Computed values

Ge4 La2 Pt3 Rh1 (P-4m2) / r2SCAN / formation energy per atom -1.02 eV atom⁻¹
O3 Rb2 Sn2 (R-3m) / r2SCAN / formation energy per atom -1.57 eV atom⁻¹
In1 Te2 Y1 (P3m1) / r²SCAN+rVV10 / formation energy per atom -1.04 eV atom⁻¹
Mn2SnSiO6 (Cmmm) / r²SCAN+U+rVV10 / formation energy per atom -2.03 eV atom⁻¹
O3 Sb1 Tl1 (P-31c) / r²SCAN+rVV10 / formation energy per atom -1.43 eV atom⁻¹
Au1 La1 Pt1 Zn1 (R3m) / PET-MAD-S 1.6 (machine-learned potential) / formation energy per atom -0.86 eV atom⁻¹
Mg4 Ni1 Rh1 (I422) / r2SCAN / formation energy per atom -0.26 eV atom⁻¹
monoclinic rubidium tantalate / r2SCAN / formation energy per atom -2.85 eV atom⁻¹
Al3BiTe2 (I4/mmm) / LAK / formation energy per atom 0.10 eV atom⁻¹
In1 La1 Se3 (R3m) / SG4 (remark: doubtful: it includes the strain energy of another functional's geometry) / formation energy per atom -1.12 eV atom⁻¹
aluminium antimonide (AlSb) (P42/mnm) / r²SCAN+D4 / formation energy per atom -0.15 eV atom⁻¹; vs expt.: AlSb (sphalerite, F-43m): formation enthalpy -12.44 kcal/mol (298 K, extrapolated from 800 K with constant ΔCp, solid-electrolyte emf)
Pb7 Sn1 Te8 (Fm-3m) / r²SCAN+rVV10 / formation energy per atom -0.46 eV atom⁻¹
ordered Ta0.5Nb0.5Mo4 (P4/m), 1 + 1 superlattice / PBEsol / formation energy per atom -0.09 eV atom⁻¹
Na5 Se4 Tl1 (P21/m) / r²SCAN+rVV10 / formation energy per atom -1.05 eV atom⁻¹
Co3 Fe1 Ni3 Pd1 (P4mm) / PBEsol / formation energy per atom 0.04 eV atom⁻¹
Al0.733Ru0.267As (F-43m), disordered solid solution / r2SCAN / formation energy per atom -0.31 eV atom⁻¹
Pt1 Ru2 Ti1 (P21/m) / r²SCAN+rVV10 / formation energy per atom -0.48 eV atom⁻¹
ordered Hg0.375Cd0.625S0.875Se0.125 (P3m1) / PBEsol / formation energy per atom -0.44 eV atom⁻¹
magnesium sulphide (MgS) (F-43m) / r²SCAN+D3 / formation energy per atom -1.65 eV atom⁻¹; vs expt.: MgS (Fm-3m): formation enthalpy -346 kJ/mol, or -1.793 eV/atom (298.15 K)
Zn4TeS3 (P63mc) / r2SCAN / formation energy per atom -0.85 eV atom⁻¹
Na1 S2 Tl1 (P-6m2) / LDA (remark: doubtful: it includes the strain energy of another functional's geometry) / formation energy per atom -0.56 eV atom⁻¹
ordered InSi0.25Ge0.75P (Cm) / PBEsol / formation energy per atom -0.10 eV atom⁻¹
Mg1 Pb1 Sn1 Te3 (C2/m), C2 order with 57% unlike pairs / r2SCAN (remark: doubtful: a label or description may not fit the structure that was computed) / formation energy per atom -0.56 eV atom⁻¹
SrRu2Se6 (P-31m) / vdW-DF-cx / formation energy per atom -0.50 eV atom⁻¹
Al1 Cu1 Ni1 Zr1 (P63mc) / HSE06 / formation energy per atom -0.51 eV atom⁻¹
dilithium molybdate (Li2MoO4) (R-3) / PBE0 / formation energy per atom -2.20 eV atom⁻¹; vs expt.: formation enthalpy -363.36 kcal/mol (298 K)
Ga1 Sr1 Zn1 (Imm2) / N12 / formation energy per atom -0.30 eV atom⁻¹
C9H14EuN3O10S3 (P-1) / r²SCAN+rVV10 / formation energy per atom -0.76 eV atom⁻¹
Br1 Cd1 (C2/m) / r²SCAN+rVV10 / formation energy per atom -0.72 eV atom⁻¹
O11 Sr4 Zr4 (Amm2) / MACE-MPA-0 (machine-learned potential) / formation energy per atom -3.23 eV atom⁻¹
Ru1 Ti5 Zn4 (P4/mmm) / r2SCAN / formation energy per atom -0.34 eV atom⁻¹
La5AuSn2 (Pbam) / r2SCAN / formation energy per atom -0.79 eV atom⁻¹